Y2Pt2In in P4/mbm / DFT-PBEsol / volume of the unit cell: 213.7 Å³ / number of atoms in the cell: 10
Al6 As7 B1 in R3m / DFT-HSE06 / conventional cell volume (hexagonal axes): 909.5 Å³ / number of atoms in the cell: 42
La1 Se1 Sr1 Te1 in R3m / PET-OMat-S (machine-learned potential) / unit cell volume (hexagonal axes, 12 atoms): 389.8 Å³ / volume per atom: 32.48 Å³
Br1 Cl5 Rb6 in Cmmm / PET-OMAD-S (machine-learned potential) / cell volume V: 722.7 Å³ / number of formula units Z: 2
Nb₂Rh₂GaBi intermetallic in I4̄2d / DFT-HSE06 / unit-cell volume (Z = 4): 452.9 Å³ / volume per atom: 18.87 Å³
cesium gallium arsenide Cs₃GaAs₂ in C2/c / MS0 / conventional cell volume (24 atoms): 1116 Å³ / volume per atom: 46.49 Å³
Zn2Sb in P4/nmm / PET-OMat-S (machine-learned potential) / unit cell volume: 118.5 Å³ / number of atoms in the cell: 6
Al1 K1 O6 Si2 in P1 / DFT-r2SCAN / volume of the conventional unit cell (20 atoms): 305.8 Å³
Ge1 Os1 S4 Sn2 in P1 / DFT-r2SCAN / cell volume V (8 atoms): 170.6 Å³
TiNbB2 in P4/mmm / DFT-PBE / unit cell volume: 47.78 Å³ / number of formula units Z: 1
Ba2 Li1 N1 Te1 in P4/mmm / PET-OMAD-S (machine-learned potential) / unit-cell volume: 133.3 Å³ / number of formula units Z: 1 / volume per atom: 26.67 Å³
Fe₃AlNi₂ intermetallic in P3m1 / DFT-r2SCAN / cell volume V (Z = 1): 71.32 Å³
Al1 As2 Bi3 In4 in Imm2 / SOGGA / volume of the conventional unit cell (Z = 2): 643.3 Å³
Pd2AgZn in P-1 / DFT-HSE06 / unit cell volume: 61.53 Å³ / number of atoms in the cell: 4 / volume per atom: 15.38 Å³
AgAuCu₂Al₈ intermetallic in C222 / PET-MAD-S 1.6 (machine-learned potential) / volume of the unit cell (24 atoms): 382.4 Å³ / volume per atom: 15.93 Å³
Na5SbF4 in P-3m1 / r²SCAN+rVV10 / conventional cell volume (10 atoms): 147.3 Å³